Simulation summary

## Ga₈NiCo₃Ba₄ (Cm)
HISS results
remark: doubtful: it includes the strain energy of another functional's geometry
E_mix (ref. BaNiGa₂ and BaCoGa₂, both Cmcm): -0.784 meV per atom